| formula | symmetry | functional | remark | result |
|---|---|---|---|---|
| BaRhO6I | P312, trigonal | CHGNet 0.3.0 (machine-learned potential) | - | volume of the unit cell 143.3 Å³; number of atoms in the cell 9 |
| Sc2GaN3 | Immm, orthorhombic | DFT (PBEsol) | - | cell volume (12 atoms) 127.6 Å³ |
| indium(I) bromide | Cmcm, orthorhombic | DFT (PBEsol) | - | unit-cell volume (Z = 4) 241.9 Å³ |
| T-lanthanum cuprate | I4/mmm, tetragonal | SevenNet-0 (machine-learned potential) | - | unit cell volume 191.7 Å³; number of atoms in the cell 14; volume per atom 13.69 Å³ |
| HfPt2Se4Te2 | P-3m1, trigonal | rVV10 | - | volume of the conventional unit cell 225.8 Å³; number of formula units Z 1 |
| MgZr2Pd3 | P4/mmm | DFT (PBEsol) | - | unit-cell volume 104.0 Å³; number of formula units Z 1; volume per atom 17.34 Å³ |
| MoPd2 | Immm, orthorhombic | HSE06 hybrid DFT | - | volume of the unit cell 87.73 Å³; number of formula units Z 2 |
| Pd3CuAl6 | P-3m1, trigonal | r2SCAN meta-GGA | - | conventional cell volume 156.9 Å³; number of formula units Z 1 |
| AuBS2 | P3m1 | SevenNet-0 (machine-learned potential) | - | conventional cell volume 63.83 Å³; number of atoms in the cell 4 |
| Al4NAs2P | I-4, tetragonal | r2SCAN meta-GGA | - | unit cell volume (Z = 2) 293.3 Å³; volume per atom 18.33 Å³ |
| BaO | Cmcm | DFT (PBE) | - | volume of the unit cell 199.9 Å³; number of formula units Z 4 |
| HfTcSi | P-62m, hexagonal | DFT-LDA | - | unit cell volume (9 atoms) 135.5 Å³; volume per atom 15.06 Å³ |
| W5Se2 | I4/mmm, tetragonal | rVV10 | - | unit-cell volume (14 atoms) 253.6 Å³ |
| ThB4O8 | Pnma, orthorhombic | HSE06 hybrid DFT | - | cell volume V (52 atoms) 475.3 Å³ |
| LiYAuTl | F-43m, cubic | r2SCAN meta-GGA | - | unit cell volume 323.6 Å³; number of formula units Z 4 |
| NaZn2InSe4 | R-3m, rhombohedral | r2SCAN meta-GGA | - | unit cell volume (hexagonal axes) 565.4 Å³; number of formula units Z 3 |
| Y2AgSe | Cmcm | PET-OMAD-S (machine-learned potential) | - | unit cell volume 378.4 Å³; number of atoms in the cell 16 |
| H4SnNBr3 | R3, rhombohedral | r2SCAN meta-GGA | - | cell volume V (hexagonal axes, 27 atoms) 623.4 Å³ |
| InGaNAs | Pm | PET-OMat-S (machine-learned potential) | - | unit cell volume (8 atoms) 155.1 Å³; volume per atom 19.38 Å³ |
| HfMoC2 | P63/mmc | r2SCAN meta-GGA | - | conventional cell volume 89.44 Å³; number of atoms in the cell 8 |
| Ag8Hg3Sn4TaSe16 | P1, triclinic | r2SCAN+rVV10 | - | unit cell volume (32 atoms) 866.6 Å³; volume per atom 27.08 Å³ |
| K2HfRuO6 | Fm-3m | TM | doubtful | conventional cell volume (Z = 4) 508.1 Å³ |
| CaMnFeAs2 | I-4m2, tetragonal | r2SCAN meta-GGA | - | cell volume V (10 atoms) 194.3 Å³; volume per atom 19.43 Å³ |
| Nb2WCrN2 | P4mm, tetragonal | r2SCAN meta-GGA | - | unit-cell volume (Z = 1) 70.66 Å³ |